DFT results

C$_{15}$H$_{18}$N$_{2}$O$_{5}$ (P$\bar{1}$) was studied in r2SCAN+rVV10, where its density-of-states mass of conduction electrons equals 9.1 m_0, its effective density of states in the conduction band at room temperature equals 6.9e+20 cm^-3, its energy separation to the next conduction band equals 0.00 eV, its m$_{h}$* equals 24 m_0, its hole density-of-states effective mass equals 14 m_0 and its VB effective density of states at room temperature equals 1.3e+21 cm^-3.
Zn$_{4}$KAs$_{3}$ (R$\bar{3}$m) was studied in DFT-r2SCAN, where its density-of-states mass of conduction electrons equals 0.18 m_0, its effective density of states in the conduction band at room temperature equals 1.9e+18 cm^-3, its energy separation to the next conduction band equals 0.81 eV, its m$_{h}$* equals 0.46 m_0, its hole density-of-states effective mass equals 0.97 m_0 and its VB effective density of states at room temperature equals 2.4e+19 cm^-3.
Within DFT-r2SCAN, Pd$_{2}$NaS$_{3}$ (P$\bar{3}$m1) is found to have a density-of-states mass of conduction electrons of 3.1 m_0, an effective density of states in the conduction band at room temperature of 1.3e+20 cm^-3, an energy separation to the next conduction band of 0.75 eV, a m$_{h}$* of 2.6 m_0, a hole density-of-states effective mass of 11 m_0 and a VB effective density of states at room temperature of 9.3e+20 cm^-3.
Within r2SCAN+rVV10, C22H12MnO8 (P-1) is found to have a density-of-states mass of conduction electrons of 4.1 m_0, an effective density of states in the conduction band at room temperature of 2.1e+20 cm^-3, a CB1–CB2 separation within the CBM spin channel of 0.01 eV, a hole density-of-states effective mass of 16 m_0, a VB effective density of states at room temperature of 1.6e+21 cm^-3 and a splitting between the top valence band and the next same-spin band of 0.32 eV.
Within r2SCAN+rVV10, BaP$_{2}$ (C2/m) is found to have a density-of-states mass of conduction electrons of 1.9 m_0, an effective density of states in the conduction band at room temperature of 6.4e+19 cm^-3, an energy separation to the next conduction band of 2.18 eV, a m$_{h}$* of 0.46 m_0, a hole density-of-states effective mass of 1.9 m_0 and a VB effective density of states at room temperature of 6.3e+19 cm^-3.
Within r2SCAN+rVV10, phosphorus(III) iodide (PI$_{3}$) (P$\bar{3}$1m) is found to have a density-of-states mass of conduction electrons of 2.2 m_0, an effective density of states in the conduction band at room temperature of 8.4e+19 cm^-3, an energy separation to the next conduction band of 0.00 eV, a m$_{h}$* of 1.1 m_0, a hole density-of-states effective mass of 3.8 m_0 and a VB effective density of states at room temperature of 1.8e+20 cm^-3.
NiRuSbO6 (P-31c) was studied in r2SCAN+U, where its density-of-states mass of conduction electrons equals 5.3 m_0, its effective density of states in the conduction band at room temperature equals 3.1e+20 cm^-3, its CB1–CB2 separation within the CBM spin channel equals 0.00 eV, its m$_{h}$* equals 3.1 m_0, its hole density-of-states effective mass equals 4.4 m_0 and its VB effective density of states at room temperature equals 2.3e+20 cm^-3.
NaAlCrF6 (Imma) was studied in r2SCAN+U, where its density-of-states mass of conduction electrons equals 2.0 m_0, its effective density of states in the conduction band at room temperature equals 7.2e+19 cm^-3, its CB1–CB2 separation within the CBM spin channel equals 0.31 eV, its energy separation to the opposite-spin conduction band minimum equals 1.21 eV, its m$_{h}$* equals 20 m_0 and its hole density-of-states effective mass equals 13 m_0.
Within DFT-r2SCAN, Si (P21/m) is found to have a density-of-states mass of conduction electrons of 1.8 m_0, an effective density of states in the conduction band at room temperature of 6.1e+19 cm^-3, an energy separation to the next conduction band of 0.08 eV, a m$_{h}$* of 0.59 m_0, a hole density-of-states effective mass of 0.98 m_0 and a VB effective density of states at room temperature of 2.4e+19 cm^-3. As measured, Si (phase not stated) has a hole mass of 0.16 m_e (lowest hole mass).
Within DFT-r2SCAN, Li2ZnN2H2 (Pbcn) is found to have a density-of-states mass of conduction electrons of 0.33 m_0, an effective density of states in the conduction band at room temperature of 4.8e+18 cm^-3, an energy separation to the next conduction band of 1.46 eV, a m$_{h}$* of 0.95 m_0, a hole density-of-states effective mass of 1.0 m_0 and a VB effective density of states at room temperature of 2.6e+19 cm^-3.
Within DFT-r2SCAN, CaTi2F10 (C2) is found to have a density-of-states mass of conduction electrons of 22 m_0, an effective density of states in the conduction band at room temperature of 2.6e+21 cm^-3, an energy separation to the next conduction band of 0.06 eV, a m$_{h}$* of 14 m_0, a hole density-of-states effective mass of 11 m_0 and a VB effective density of states at room temperature of 8.8e+20 cm^-3.
Within r2SCAN+rVV10, PdK$_{2}$Sb$_{2}$ (Cmcm) is found to have a density-of-states mass of conduction electrons of 3.5 m_0, an effective density of states in the conduction band at room temperature of 1.7e+20 cm^-3, an energy separation to the next conduction band of 0.00 eV, a m$_{h}$* of 1.8 m_0, a hole density-of-states effective mass of 4.9 m_0 and a VB effective density of states at room temperature of 2.7e+20 cm^-3.
GdBN$_{2}$ (R$\bar{3}$c) was studied in DFT-r2SCAN, where its density-of-states mass of conduction electrons equals 0.81 m_0, its effective density of states in the conduction band at room temperature equals 1.8e+19 cm^-3, its CB1–CB2 separation within the CBM spin channel equals 0.08 eV, its m$_{h}$* equals 1.8 m_0, its hole density-of-states effective mass equals 3.6 m_0 and its VB effective density of states at room temperature equals 1.7e+20 cm^-3.
Within r2SCAN+rVV10, Tl2Y2UTe6 (C2/m) is found to have a density-of-states mass of conduction electrons of 6.4 m_0, an effective density of states in the conduction band at room temperature of 4e+20 cm^-3, a CB1–CB2 separation within the CBM spin channel of 0.00 eV, a m$_{h}$* of 1.8 m_0, a hole density-of-states effective mass of 1.6 m_0 and a VB effective density of states at room temperature of 5e+19 cm^-3.
Within DFT-r2SCAN, KBiBeF6 (P21/m) is found to have a density-of-states mass of conduction electrons of 3.3 m_0, an effective density of states in the conduction band at room temperature of 1.5e+20 cm^-3, an energy separation to the next conduction band of 0.01 eV, a m$_{h}$* of 7.6 m_0, a hole density-of-states effective mass of 8.6 m_0 and a VB effective density of states at room temperature of 6.3e+20 cm^-3.
NiCu$_{2}$O$_{2}$ (C2/c) was studied in DFT-r2SCAN, where its density-of-states mass of conduction electrons equals 1.9 m_0, its effective density of states in the conduction band at room temperature equals 6.8e+19 cm^-3, its CB1–CB2 separation within the CBM spin channel equals 0.46 eV, its m$_{h}$* equals 1.5 m_0, its hole density-of-states effective mass equals 1.7 m_0 and its VB effective density of states at room temperature equals 5.8e+19 cm^-3.
C12H18ClIrO (P-1) was studied in r2SCAN+rVV10, where its density-of-states mass of conduction electrons equals 5.9 m_0, its effective density of states in the conduction band at room temperature equals 3.6e+20 cm^-3, its energy separation to the next conduction band equals 0.01 eV, its m$_{h}$* equals 12 m_0, its hole density-of-states effective mass equals 10 m_0 and its VB effective density of states at room temperature equals 8.2e+20 cm^-3.
Al$_{4}$InAgSe$_{8}$ (C2) was studied in r2SCAN+rVV10, where its density-of-states mass of conduction electrons equals 0.24 m_0, its effective density of states in the conduction band at room temperature equals 3e+18 cm^-3, its energy separation to the next conduction band equals 1.19 eV, its m$_{h}$* equals 2.9 m_0, its hole density-of-states effective mass equals 4.7 m_0 and its VB effective density of states at room temperature equals 2.6e+20 cm^-3.
CuBa$_{2}$O$_{2}$F$_{2}$ (I4/mmm) was studied in DFT-r2SCAN, where its density-of-states mass of conduction electrons equals 2.4 m_0, its effective density of states in the conduction band at room temperature equals 9.6e+19 cm^-3, its CB1–CB2 separation within the CBM spin channel equals 3.93 eV, its m$_{h}$* equals 0.53 m_0, its hole density-of-states effective mass equals 2.6 m_0 and its VB effective density of states at room temperature equals 1.1e+20 cm^-3.
Within r2SCAN+U+rVV10, MnCu$_{2}$KCl$_{8}$ (P$\bar{1}$) is found to have a density-of-states mass of conduction electrons of 5.0 m_0, an effective density of states in the conduction band at room temperature of 2.8e+20 cm^-3, a CB1–CB2 separation within the CBM spin channel of 0.09 eV, a m$_{h}$* of 3.5 m_0, a hole density-of-states effective mass of 5.6 m_0 and a VB effective density of states at room temperature of 3.3e+20 cm^-3.
Within r2SCAN+rVV10, SnCl4 (P21/c) is found to have a density-of-states mass of conduction electrons of 0.84 m_0, an effective density of states in the conduction band at room temperature of 1.9e+19 cm^-3, an energy separation to the next conduction band of 0.40 eV, a m$_{h}$* of 6.6 m_0, a hole density-of-states effective mass of 7.1 m_0 and a VB effective density of states at room temperature of 4.8e+20 cm^-3.
AgLi$_{2}$Sb (F$\bar{4}$3m) was studied in DFT-r2SCAN, where its density-of-states mass of conduction electrons equals 0.12 m_0, its effective density of states in the conduction band at room temperature equals 1.1e+18 cm^-3, its energy separation to the next conduction band equals 1.61 eV, its m$_{h}$* equals 0.21 m_0, its hole density-of-states effective mass equals 0.94 m_0 and its VB effective density of states at room temperature equals 2.3e+19 cm^-3.
Within r2SCAN+U, MnCmGeO$_{5}$ (P$\bar{1}$) is found to have a density-of-states mass of conduction electrons of 4.4 m_0, an effective density of states in the conduction band at room temperature of 2.3e+20 cm^-3, a CB1–CB2 separation within the CBM spin channel of 1.00 eV, an energy separation to the opposite-spin conduction band minimum of 1.47 eV, a m$_{h}$* of 3.0 m_0 and a hole density-of-states effective mass of 2.1 m_0.
Within r2SCAN+rVV10, C18H12F4I2N2 (P-1) is found to have a density-of-states mass of conduction electrons of 2.3 m_0, an effective density of states in the conduction band at room temperature of 8.8e+19 cm^-3, an energy separation to the next conduction band of 0.32 eV, a m$_{h}$* of 3.8 m_0, a hole density-of-states effective mass of 5.4 m_0 and a VB effective density of states at room temperature of 3.2e+20 cm^-3.
C6H4PbS2 (P21/c) was studied in r2SCAN+rVV10, where its density-of-states mass of conduction electrons equals 1.0 m_0, its effective density of states in the conduction band at room temperature equals 2.6e+19 cm^-3, its energy separation to the next conduction band equals 0.00 eV, its m$_{h}$* equals 1.2 m_0, its hole density-of-states effective mass equals 3.6 m_0 and its VB effective density of states at room temperature equals 1.7e+20 cm^-3.
Within DFT-r2SCAN, CuNa$_{2}$RbO$_{2}$ (I4mm) is found to have a density-of-states mass of conduction electrons of 0.70 m_0, an effective density of states in the conduction band at room temperature of 1.5e+19 cm^-3, an energy separation to the next conduction band of 2.17 eV, a m$_{h}$* of 3.8 m_0, a hole density-of-states effective mass of 12 m_0 and a VB effective density of states at room temperature of 1.1e+21 cm^-3.
RhAg$_{2}$KF$_{6}$ (R$\bar{3}$) was studied in DFT-r2SCAN, where its density-of-states mass of conduction electrons equals 0.60 m_0, its effective density of states in the conduction band at room temperature equals 1.2e+19 cm^-3, its energy separation to the next conduction band equals 0.53 eV, its m$_{h}$* equals 11 m_0, its hole density-of-states effective mass equals 18 m_0 and its VB effective density of states at room temperature equals 1.9e+21 cm^-3.
Rb3Ac3PuS8 (R-3m) was studied in r2SCAN+rVV10, where its density-of-states mass of conduction electrons equals 8.4 m_0, its effective density of states in the conduction band at room temperature equals 6.1e+20 cm^-3, its CB1–CB2 separation within the CBM spin channel equals 0.10 eV, its energy separation to the opposite-spin conduction band minimum equals 1.14 eV, its m$_{h}$* equals 1.6 m_0 and its hole density-of-states effective mass equals 1.7 m_0.
C$_{13}$H$_{20}$BrNO$_{4}$ (P$\bar{1}$) was studied in r2SCAN+rVV10, where its density-of-states mass of conduction electrons equals 5.8 m_0, its effective density of states in the conduction band at room temperature equals 3.5e+20 cm^-3, its energy separation to the next conduction band equals 0.19 eV, its m$_{h}$* equals 22 m_0, its hole density-of-states effective mass equals 10 m_0 and its VB effective density of states at room temperature equals 8.4e+20 cm^-3.
NpPaRbO$_{6}$ (Imma) was studied in DFT-r2SCAN, where its density-of-states mass of conduction electrons equals 9.1 m_0, its effective density of states in the conduction band at room temperature equals 6.8e+20 cm^-3, its CB1–CB2 separation within the CBM spin channel equals 0.00 eV, its hole density-of-states effective mass equals 35 m_0, its VB effective density of states at room temperature equals 5.3e+21 cm^-3 and its splitting between the top valence band and the next same-spin band equals 0.00 eV.
TaLaBa$_{2}$O$_{6}$ (P2$_{1}$/c) was studied in DFT-r2SCAN, where its density-of-states mass of conduction electrons equals 1.5 m_0, its effective density of states in the conduction band at room temperature equals 4.5e+19 cm^-3, its energy separation to the next conduction band equals 0.00 eV, its m$_{h}$* equals 3.2 m_0, its hole density-of-states effective mass equals 8.7 m_0 and its VB effective density of states at room temperature equals 6.5e+20 cm^-3.
Within r2SCAN+rVV10, Sm$_{2}$NdK$_{3}$Se$_{6}$ (C2/m) is found to have a density-of-states mass of conduction electrons of 1.3 m_0, an effective density of states in the conduction band at room temperature of 3.8e+19 cm^-3, an energy separation to the next conduction band of 0.37 eV, a m$_{h}$* of 0.72 m_0, a hole density-of-states effective mass of 1.4 m_0 and a VB effective density of states at room temperature of 4e+19 cm^-3.